Calculated properties

crystal; case; method; r2SCAN resistivity of a square wire of width 8 nm at room temperature, including any spin-orbit correction [μΩ-cm]
B2 TiRu; spin-orbit: if heavy; DFT-r2SCAN; 25.9